| compound | symmetry | theory | result |
|---|---|---|---|
| NpO6RbV | C2 | r²SCAN shifted to the HSE06 gap | threshold energy for direct absorption of 1 per micrometer 4.88 eV; calculated onset–gap separation (E_onset − E_gap) 1.27 eV; threshold energy for direct absorption of 10 per micrometer 5.26 eV; direct contribution to the absorption coefficient at 589 nm 0.00 per μm; theoretical maximum power conversion efficiency of a 0.5 μm thick solar cell from direct absorption 0.1 % |
| CdGa4Sb4Se | R3m | r²SCAN+rVV10 | energy above the hull (EAH) 7 meV atom⁻¹; atomisation energy per atom 3.04 eV/atom; crystallographic density Dx 5.59 g cm⁻³; SOC-corrected formation energy -0.303 eV/atom |